crystal  symmetry  case  theory  remark  adsorption energy ΔE_ads of H2S dissociated into neighboring fragments, calculated with r2SCAN [eV]
cobalt nickel antimonide Co2NiSb3  P63/mcm, hexagonal  (11-20) slab  r2SCAN  on (11−20), S next to Co, H to Co and Sb  -0.99
(001)-oriented intermetallic NbWNi6 surface  Pmm2, orthorhombic  -  r2SCAN  on the second side of (001), S next to Ni, H to Ni and W  -2.27